Q: What does r²SCAN give for C2Hf4InMg in P-6m2, #187?
A: The total DOS at the Fermi energy calculated with SOC is 0.41 per eV per atom.

Q: What does r2SCAN+rVV10 give for Rb2Sb2Tl in C2/m, #12?
A: The total DOS at the Fermi energy calculated with SOC is 0.47 per eV per atom.

Q: What does r²SCAN give for CuHfSn in P6_3mc, #186?
A: The total DOS at the Fermi energy calculated with SOC is 0.31 per eV per atom.

Q: What does r2SCAN+rVV10 give for Bi4Sn2Sr3 in C2/c, #15?
A: The total DOS at the Fermi energy calculated with SOC is 0.09 per eV per atom.

Q: What does r²SCAN give for TeV3 in Pm-3n, #223?
A: The total DOS at the Fermi energy calculated with SOC is 0.62 per eV per atom.

Task: estimate the r²SCAN result for Ca2MgPt3Si4 in P-4m2, #115.
Answer: total DOS at the Fermi energy calculated with SOC 0.39 per eV per atom and SOC-corrected cohesive energy 4.85 eV atom⁻¹

Task: estimate the r2SCAN+rVV10 result for Ge5SbTe7 in Cm, #8.
Answer: total DOS at the Fermi energy calculated with SOC 0.39 per eV per atom

Q: What does r2SCAN+rVV10 give for Bi2In5Sn in Pbam, #55?
A: The total DOS at the Fermi energy calculated with SOC is 0.47 per eV per atom.

Q: What does r2SCAN+U give for double perovskite CuO6OsSr2?
A: The total DOS at the Fermi energy calculated with SOC is 0.46 per eV per atom.

Q: What does r²SCAN give for Ga8Pd2Pt in C2/m, #12?
A: The total DOS at the Fermi energy calculated with SOC is 0.22 per eV per atom.

Q: What does r²SCAN give for AmP3Zn3 in Cmcm, #63?
A: The total DOS at the Fermi energy calculated with SOC is 0.33 per eV per atom.

Q: What does r²SCAN give for IrMg2Rh2Zn5 in P4/mbm, #127?
A: The total DOS at the Fermi energy calculated with SOC is 0.45 per eV per atom and the SOC-corrected cohesive energy is 3.10 eV atom⁻¹.

Task: estimate the r2SCAN+U result for Cr2Eu2F11Fr in I4/mmm, #139.
Answer: total DOS at the Fermi energy calculated with SOC 1.11 per eV per atom

Task: estimate the r²SCAN result for AlNb4Ta in C2/m, #12.
Answer: total DOS at the Fermi energy calculated with SOC 0.74 per eV per atom and SOC-corrected cohesive energy 6.17 eV atom⁻¹

Task: estimate the r²SCAN result for Y2IrAl8 in P4/mmm.
Answer: total DOS at the Fermi energy calculated with SOC 0.26 per eV per atom and SOC-corrected cohesive energy 4.53 eV atom⁻¹

Q: What does r²SCAN give for Hf3Zn2In in P4/mmm?
A: The total DOS at the Fermi energy calculated with SOC is 0.75 per eV per atom.

Task: estimate the r²SCAN result for Ca2Ga4Ir3Mg in P-4m2, #115.
Answer: total DOS at the Fermi energy calculated with SOC 0.47 per eV per atom

Q: What does r²SCAN give for NbWPt6 in P-6m2?
A: The total DOS at the Fermi energy calculated with SOC is 0.34 per eV per atom and the SOC-corrected cohesive energy is 6.05 eV atom⁻¹.

Task: estimate the r²SCAN result for TaMo9 in P21/m.
Answer: total DOS at the Fermi energy calculated with SOC 0.53 per eV per atom

Q: What does r²SCAN give for AuNb3Zn in P2_13, #198?
A: The total DOS at the Fermi energy calculated with SOC is 0.71 per eV per atom.

Task: estimate the r²SCAN result for Ir5Ta4Ti in P4/mmm, #123.
Answer: total DOS at the Fermi energy calculated with SOC 0.70 per eV per atom and SOC-corrected cohesive energy 7.37 eV atom⁻¹

Task: estimate the r2SCAN+rVV10 result for CaI4In in C2/m, #12.
Answer: total DOS at the Fermi energy calculated with SOC 0.55 per eV per atom

Task: estimate the r²SCAN result for Y2AuP2O in C2/m.
Answer: total DOS at the Fermi energy calculated with SOC 0.05 per eV per atom

Q: What does r²SCAN give for As2CaLaPt2 in P-3m1, #164?
A: The total DOS at the Fermi energy calculated with SOC is 0.29 per eV per atom.

Q: What does r²SCAN give for Fe4Pd5Pt2 in C2/m, #12?
A: The total DOS at the Fermi energy calculated with SOC is 0.61 per eV per atom.

Q: What does r²SCAN give for Au2BaInSn in I-4m2, #119?
A: The total DOS at the Fermi energy calculated with SOC is 0.44 per eV per atom.

Q: What does r²SCAN give for IrMoSiV in F-43m, #216?
A: The total DOS at the Fermi energy calculated with SOC is 0.24 per eV per atom.

Task: estimate the r²SCAN result for WFe3Ni12 in P4/mmm.
Answer: total DOS at the Fermi energy calculated with SOC 0.57 per eV per atom and SOC-corrected cohesive energy 4.84 eV atom⁻¹

Q: What does r²SCAN give for Li5ScSn6 in P2/m, #10?
A: The total DOS at the Fermi energy calculated with SOC is 0.29 per eV per atom.

Task: estimate the r2SCAN+rVV10 result for FeO8Os2 in P-3, #147.
Answer: total DOS at the Fermi energy calculated with SOC 0.40 per eV per atom and SOC-corrected cohesive energy 5.08 eV atom⁻¹

Q: What does r²SCAN give for LaNi4Sn6 in Fmm2, #42?
A: The total DOS at the Fermi energy calculated with SOC is 0.47 per eV per atom.

Q: What does r²SCAN give for PtZnZr in Pnma, #62?
A: The total DOS at the Fermi energy calculated with SOC is 0.52 per eV per atom and the SOC-corrected cohesive energy is 4.94 eV atom⁻¹.